* ordered ZnTe₀.₁₂₅Se₀.₈₇₅ (space group F-43m), (1 1 0) slab: r2SCAN meta-GGA surface semilocal electron affinity 4.25 eV, surface semilocal ionisation energy 5.78 eV
* BeHg₂Te₃ (space group Cmc2₁), (1 0 0) slab: r2SCAN+rVV10 surface semilocal electron affinity 4.27 eV, surface semilocal ionisation energy 5.07 eV